Crystal & Symmetry & System & Theory & Remark & Result \\
\hline
Sr2AuZn3 & Fmmm, no. 69 & - & DFT (r2SCAN) & - & density of states at the Fermi energy 0.59 per eV per atom \\
CaMgZn2O4 & Pmn21 & - & DFT (r2SCAN) & without LO-TO splitting & highest phonon wavenumber at q = 0 (without LO–TO splitting) 585 cm⁻¹ \\
C4H6Mn2O6 & P21/c, no. 14 & - & r2SCAN+U+rVV10 & - & heat of formation -1.06 eV per atom \\
ZrIrBi & F-43m, no. 216 & - & HSE06 + spin-orbit coupling & - & intrinsic Seebeck coefficient at 600 K -319 μV K⁻¹; intrinsic Seebeck coefficient at 900 K -187 μV K⁻¹ \\
Mg2CdHgZnSe5 & Cm, no. 8 & - & SevenNet-l3i5 (machine-learned potential) & - & softest optical mode frequency at q = 0 (negative if unstable) 30.41 cm⁻¹ \\
antifluorite Rb2O & Fm-3m, no. 225 & at 1.5 GPa & GW (G₀W₀@HSE06) & - & calculated minimum direct band gap 4.250 eV \\
PbAgBi & P63mc, no. 186 & - & hybrid DFT (HSE06) & - & heat of formation 0.03 eV per atom \\
Th2OsZn & P21/m, no. 11 & - & DFT (r2SCAN) & - & zz component of the Zn electric-field-gradient tensor in its principal axis system 4.72 ×10²¹ V/m²; (Vxx − Vyy)/Vzz at the Zn site 0.71; Zn quadrupolar coupling magnitude 13.9 MHz; position of the highest-frequency peak in the zinc NQR spectrum 3.86 MHz \\
melt-quenched amorphous HfScOx (Hf:Sc = 51:49) & - & - & r2SCAN+rVV10 & a learned potential made the glass & harmonic heat capacity at 500 K 0.436 J g⁻¹ K⁻¹; harmonic heat capacity at 600 K 0.450 J g⁻¹ K⁻¹ \\
CoGa2Al & Cmcm & - & DFT (r2SCAN) & - & electron occupation of the 3p subshell per aluminum atom 1.9; barycentre of the filled part of the Al 3p band referenced to the Fermi energy -4.83 eV \\
LaCuS2 & P21/c, no. 14 & Cl_S defect, site multiplicity 4, Wyckoff letter e, coordinates 0.42 0.12 0.72 & hybrid DFT (HSE06) & - & (+1/0) defect level above the top of the valence band 2.17 eV; (+1/0) defect level below the bottom of the conduction band 0.02 eV \\
Fe3IrN & Pm-3m, no. 221 & - & r2SCAN+SOC & - & total magnetic moment per atom 1.81 μB/atom \\
V8N & P42/mnm, no. 136 & (100) face, film 12.9 angstroms in thickness & HISS & doubtful: it includes the strain energy of another functional's geometry & specific surface energy 3.14 J/m² \\
TiSeS4 & P2/m & - & DFT (r2SCAN) & - & median photon energy of the optical transitions 2.293 eV \\
Pt2Ag & P-3m1, no. 164 & (10-11) face, film 13.6 angstroms in thickness & rMS-RPBEl & - & WF 4.99 eV \\
Mg2Y3Al & P-3m1, no. 164 & Au_Mg defect, site fraction 1/12 & optPBE-vdW & - & DOS within ~0.4 eV of EF 0.863 states/eV per atom \\
BiInS & C2/m & - & r2SCAN+rVV10 & - & phonon contribution to the Helmholtz free energy (T = 50 K) 23 meV/atom; phonon contribution to the Helmholtz free energy (T = 100 K) 16 meV/atom; phonon contribution to the Helmholtz free energy (T = 200 K) -12 meV/atom; phonon contribution to the Helmholtz free energy (T = 298 K) -50 meV/atom; phonon contribution to the Helmholtz free energy (T = 600 K) -213 meV/atom; phonon contribution to the Helmholtz free energy (T = 1000 K) -488 meV/atom \\
SrAg3Al2 & Cmcm, no. 63 & - & DFT (r2SCAN) & - & V/N 21.4 Å^3/atom \\
YbCu2 & P63/mmc, no. 194 & - & DFT (r2SCAN) & - & reflectivity (450 nm) 53 %; reflectivity (550 nm) 58 %; reflectivity (633 nm) 66 %; reflectivity (650 nm) 67 % \\
PdCu5 & C2/m & - & DFT (r2SCAN) & - & C46 -0.3 GPa \\
HfZrAuN & Cmcm & - & DFT (r2SCAN) & - & volume-normalized absorption cross section of a small nanosphere in water (400–700 nm) 17 μm²/μm³; volume-normalized absorption cross section of a small nanosphere in water (700–1350 nm) 4.4 μm²/μm³ \\
AgRhS2 & P21/m, no. 11 & - & DFT (r2SCAN) & - & electron effective mass mn* (density of states) 1.0 m0; conduction-band effective DOS at 300 K 2.5e+19 cm^-3; E_CB2 − E_CB1 0.53 eV; effective hole mass 1.4 m0; valence band DOS mass 5.5 m0; 300 K effective density of valence-band states NV 3.2e+20 cm^-3 \\
K3AlAs2 & P-1, no. 2 & - & r2SCAN+rVV10 with HSE06 band edges & - & p-type pinning energy E_pin(p) − E_VBM -0.22 eV; n-type pinning energy below the conduction band minimum -0.05 eV \\
InCuGa2O4 & P-6m2 & (11-20) surface, 4.5 Å film & hybrid DFT (HSE06) & - & calculated E_gap 0.95 eV \\
Mg4PtAu3 & P4/mmm & - & DFT (r2SCAN) & - & electron occupation of the 5d subshell per platinum atom 9.4; barycentre of the filled part of the Pt 5d band referenced to the Fermi energy -3.24 eV; electron occupation of the 5d subshell per gold atom 9.8; barycentre of the filled part of the Au 5d band referenced to the Fermi energy -5.09 eV \\
Ti3Mn2Al & P4/mmm, no. 123 & - & DFT (r2SCAN) & - & Fermi-level DOS projected onto Ti 3d orbitals (per eV per Ti atom) 0.41; Fermi-level DOS projected onto Mn 3d orbitals (per eV per Mn atom) 0.42; Fermi-level DOS projected onto Al 3p orbitals (per eV per Al atom) 0.18 \\
perovskite GdGaO3(110) with a trigonal Ti3O(10-10) overlayer & - & - & r2SCAN+rVV10 with HSE06 band edges & this method failed a lab check: a barrier's change between two metals on one substrate; 4f levels left out & barrier height ΦBn 1.69 eV; barrier height ΦBp 4.13 eV \\
Sc2CrPt9 & P4/mmm, no. 123 & Mn_Sc defect, site fraction 1/4 & PBEsol+DMFT & - & largest long-lived d-shell local moment in the paramagnetic state 3.957 μB; maximum short-time (τ = 0) d-shell moment 4.058 μB \\
W8Cr & I4/mmm, no. 139 & - & DFT (r2SCAN) & - & average Bader volume of W 16.0 Å³; average Bader volume of Cr 11.2 Å³ \\
MnCrVO6 & P21, no. 4 & - & r2SCAN+U & - & site magnetic moment (max.) 2.53 μB; μ0M 0.00 T; energy advantage of parallel spin alignment over the best alternative arrangement -16 meV per magnetic atom \\
chalcopyrite AgGaTe2 & - & mobile holes (h⁺) & r2SCAN + spin-orbit coupling & The undoped crystal's own electrons and holes change the coefficient by 10 μV/K or more up to 10¹⁸ per cm³ at 900 K, and the second set's often at heavier doping and lower temperature too. Those values hang on the gap, and on giving electrons and holes the same relaxation time. r2SCAN usually makes a gap too narrow. HSE06 gives these bands a gap of 1.05 eV & thermopower at 300 K for a doping level of 1e+18 cm⁻³ 370 μV K⁻¹; thermopower at 300 K for a doping level of 1e+19 cm⁻³ 199 μV K⁻¹; thermopower at 300 K for a doping level of 1e+20 cm⁻³ 94 μV K⁻¹; thermopower at 300 K for a doping level of 1e+21 cm⁻³ 31 μV K⁻¹ \\
ThRu2Si2 & I4/mmm, no. 139 & - & DFT (r2SCAN) & - & average frequency weighted by the Th partial VDOS 84 cm⁻¹; average frequency weighted by the Ru partial VDOS 191 cm⁻¹; average frequency weighted by the Si partial VDOS 336 cm⁻¹ \\